Simulation summary

Crystal; Symmetry; Case; Method; Remark; Result; measured
scheelite-type BaMoO4; I41/a; at 6 GPa; LDA; doubtful; hole effective mass m_h* harmonically averaged over directions 2.568 m_e; -
Be2CaSb2; #164; -; WC; doubtful: the gap is so narrow that the bands may be inverted; hole effective mass m_h* harmonically averaged over directions 0.178 m_e; -
C6Si5Ti; #156; -; GFN1-xTB (tight binding); -; hole effective mass m_h* harmonically averaged over directions 1.309 m_e; -
rock salt MgS; -; biaxially strained by +2% in the (001) plane, cell otherwise fixed; GGA-PBEsol; -; "hole effective mass m_h* harmonically averaged over directions 0.481 m_e; strain energy 7.831 meV per atom; average in-plane normal stress (+ tensile, − compressive) 3.434 GPa"; -
AlB2N2P; #119; -; r²SCAN; -; hole effective mass m_h* harmonically averaged over directions 0.378 m_e; -
ordered KSn0.5Ge0.5O2; #5; -; LAK; doubtful; hole effective mass m_h* harmonically averaged over directions 5.234 m_e; -
zinc-blende CdTe; F-43m; -1.5% biaxial strain in the (110) plane, other dimensions held; r²SCAN+D4; -; "hole effective mass m_h* harmonically averaged over directions 0.213 m_e; strain energy 5.448 meV per atom; average in-plane normal stress (+ tensile, − compressive) -1.525 GPa"; unstrained CdTe (F-43m): hole mass = 0.72 m_e
B1 SeSr; -; uniaxial strain ∥ [001]: -0.75%; MS2; -; "hole effective mass m_h* harmonically averaged over directions 0.482 m_e; strain energy 0.748 meV per atom; uniaxial stress σ (positive in tension) -0.788 GPa"; -
O6SnTiZn2; #146; uniaxial strain ∥ [0001]: +1%; vdW-DF2; doubtful; hole effective mass m_h* harmonically averaged over directions 2.992 m_e; -
SSr; #225; lattice parameters set to CaS values; LAK; -; hole effective mass m_h* harmonically averaged over directions 0.518 m_e; -
Al2AsInP2; #156; -; GGA-PBE; -; hole effective mass m_h* harmonically averaged over directions 0.245 m_e; -
La2O2Se; #164; ε_biax = +0.5% in the (10-10) plane; GGA-PBEsol; -; "hole effective mass m_h* harmonically averaged over directions 0.947 m_e; strain energy 0.461 meV per atom; average in-plane normal stress (+ tensile, − compressive) 0.828 GPa"; -
ordered CdSe0.25Te0.75; #8; ε_biax = -1.2% in the (100) plane; PW91; -; "hole effective mass m_h* harmonically averaged over directions 0.153 m_e; strain energy 2.084 meV per atom; average in-plane normal stress (+ tensile, − compressive) -0.816 GPa"; -
ordered Ga0.75Al0.25P0.875As0.125; #156; -; GGA-PBEsol; -; hole effective mass m_h* harmonically averaged over directions 0.321 m_e; -
ZrHfO4; I41/a; -; GGA-PBE; doubtful; hole effective mass m_h* harmonically averaged over directions 1.305 m_e; -
CaYGaO4; I4mm; -; GGA-PBE; -; hole effective mass m_h* harmonically averaged over directions 1.443 m_e; -